Formula, Symmetry, Theory, Result
YCuTe2 (yttrium copper telluride), "P2/m, No. 10", Boltzmann equation in r2SCAN+rVV10, "coherence fraction κC/(κP + κC) at 300 K from r2SCAN BTE calculations 7.87 %; ratio of maximum to minimum directional lattice thermal conductivity at 300 K from the Boltzmann transport equation with the r2SCAN functional 2.03; minimum over directions of the lattice thermal conductivity κl at 300 K from r2SCAN Boltzmann transport 1.41 W/(m K); average phonon broadening relative to mode frequency at 300 K from the BTE with the r2SCAN functional 3.12 %; average κL at 300 K (BTE, r2SCAN) 2.10 W/(m K)"
In4SbP3, P-43m, Boltzmann equation in r2SCAN+rVV10, coherence fraction κC/(κP + κC) at 300 K from r2SCAN BTE calculations 0.64 %; ratio of maximum to minimum directional lattice thermal conductivity at 300 K from the Boltzmann transport equation with the r2SCAN functional 1.00; minimum over directions of the lattice thermal conductivity κl at 300 K from r2SCAN Boltzmann transport 18.63 W/(m K); average phonon broadening relative to mode frequency at 300 K from the BTE with the r2SCAN functional 0.51 %; direction-averaged lattice thermal conductivity κL at 300 K from dispersion-corrected r2SCAN 18.63 W/(m K)